{"formula": "L12 Rh3V", "xc": "PBEsol", "electron-phonon coupling constant λ": 0.298, "electrons' mean free path at 300 K [nm]": 10.06}
{"formula": "NiLi2P4O12", "sg": "Pnma", "case": "element: Li", "xc": "HSE06", "mean binding energy of the Li [eV]": 5.94, "mean voltage for removing all the Li [V]": 5.94, "swelling with the Li, against the emptied crystal [%]": 2.6, "energy above rivals with all the Li removed [meV per atom]": 167, "calculated band gap with all the Li removed [eV]": 2.10}
{"formula": "BaAuZn", "sg": "P-6m2", "xc": "r²SCAN", "interband ε2 (3 eV)": 4.3, "interband ε2 (5 eV)": 6.1}
{"formula": "AlGaAs2(110) covered by RhGe", "xc": "r²SCAN with HSE06 band edges", "remark": "this method failed a lab check: a barrier's change between two contacts on one III–V crystal; this method failed a lab check: a barrier's change between two nitrides or other such compounds on Si or Ge", "electron barrier [eV]": 0.84, "hole barrier [eV]": 0.90}
{"formula": "Sr2InGaS5", "sg": "Cmc21", "case": "at 300 K", "xc": "r²SCAN", "cubic forces at classical thermal displacements percent of harmonic": 19, "four phonon percent of heat carrying phonons scattering": 20, "tunnelling percent of conductivity": 17}
{"formula": "RuTa3Zr2", "sg": "P63/mmc", "xc": "r²SCAN", "interband ε2 (3 eV)": 15, "interband ε2 (5 eV)": 11}
{"formula": "Li5CuAl2", "sg": "R3m", "xc": "r²SCAN", "density [g/cm³]": 2.10, "energy above competing phases [meV/atom]": 45, "cohesive energy [eV/atom]": 2.48, "states at Fermi level [per eV per atom]": 0.36}
{"formula": "RbAgHfF6", "sg": "P312", "xc": "HSE06", "elastic constant C33 [GPa]": 17.68, "elastic constant C44 [GPa]": 8.69, "Poisson's ratio (Hill average)": 0.330, "longitudinal speed of sound in a polycrystal [km/s]": 2.599, "transverse speed of sound in a polycrystal [km/s]": 1.309, "elastic Debye temperature [K]": 158.9}
{"formula": "CuSc4C2", "sg": "Cmcm", "xc": "r²SCAN", "shear modulus [GPa]": 52.7, "Young's modulus [GPa]": 136, "Poisson ratio": 0.29, "density [g/cm³]": 3.95, "hydrostatic bulk modulus [GPa]": 108, "universal anisotropy index": 0.32}
{"formula": "interface of InP with In0.5Al0.5As0.9375P0.0625 on InP(001)", "xc": "HSE06+SOC", "electron barrier from the first layer into the second [eV]": 0.247, "hole barrier from the first layer into the second [eV]": -0.160, "calculated first layer's gap [eV]": 1.384, "calculated second layer's gap [eV]": 1.471}
{"formula": "amorphous Ni66Si27P7", "xc": "r²SCAN", "remark": "a learned potential made the glass; some cells are partly ordered", "density [g/cm³]": 7.25}
{"formula": "RuSi", "sg": "P4/nmm", "xc": "PBEsol", "phonon-limited resistivity at 300 K [μΩ cm]": 32.4}
{"formula": "GaGdBa2S5", "sg": "P-1", "xc": "r²SCAN+rVV10", "nearest neighbours (Ga–S) [Å]": 2.22, "nearest neighbours (Gd–S) [Å]": 2.70, "nearest neighbours (Ba–S) [Å]": 3.11}
{"formula": "monoclinic InTaO4(010)/orthorhombic GeS(001)", "xc": "r²SCAN+rVV10", "work of separation [J/m²]": 0.45, "shortest distance across [Å]": 2.05, "interface dipole [eV]": 0.04}
{"formula": "La3Ni2B2N3", "sg": "I4/mmm", "xc": "r²SCAN", "plasma frequency [eV]": 4.17, "rms Fermi velocity [×10⁵ m/s]": 5.15, "resistivity times mean free path [×10⁻¹⁶ Ω m²]": 15.0, "lowest plasma frequency [eV]": 2.52, "highest plasma frequency [eV]": 4.79, "resistivity times mean free path along best axis [×10⁻¹⁶ Ω m²]": 11.4}
{"formula": "ScY3P4", "sg": "Pm-3m", "xc": "PET-OMAD-S (machine-learned potential)", "formation energy [eV per atom]": -1.62}
{"formula": "hcp Er(0001)/trigonal SrMg2N2(0001)", "xc": "r²SCAN+rVV10", "shortest distance across [Å]": 2.67, "interface dipole [eV]": 2.16}
{"formula": "K(NH3)2NH2", "sg": "C2221", "xc": "r²SCAN", "refractive indices for light polarised (along a)": 1.549, "refractive indices for light polarised (along b)": 1.652, "refractive indices for light polarised (along c)": 1.531}
{"formula": "ZnPt3", "sg": "Cmmm", "xc": "r²SCAN", "permittivity at 633 nm (ε1)": -13, "permittivity at 633 nm (ε2)": 18}
{"formula": "SnIn2Sr3", "sg": "Cmmm", "xc": "r²SCAN", "bulk modulus [GPa]": 32}
{"formula": "BiAg3S3", "sg": "R3c", "xc": "r²SCAN", "electron mass (in the ab plane) [m_e]": 0.51, "electron mass (along c) [m_e]": 0.41}
{"formula": "Ag3Bi3TiS8", "sg": "R-3m", "xc": "HSE06+SOC", "undoped conductivity over relaxation time (600 K) [×10¹⁸ per Ω m s]": 0.0016, "undoped conductivity over relaxation time (900 K) [×10¹⁸ per Ω m s]": 0.060}
{"formula": "CeFrS2", "sg": "R-3m", "xc": "r²SCAN+rVV10", "effective density of valence states at 300 K [per cm³]": 2.3e+21, "distance to the next valence band of its spin [eV]": 1.99, "distance to the valence top of the other spin [eV]": 2.04}
{"formula": "Cu2Pd8Sc", "sg": "C2/m", "xc": "r²SCAN", "interband ε2 (0.5 eV)": 67, "interband ε2 (0.75 eV)": 55, "interband ε2 (1 eV)": 44, "interband ε2 (1.25 eV)": 42, "interband ε2 (1.5 eV)": 35, "interband ε2 (2 eV)": 24}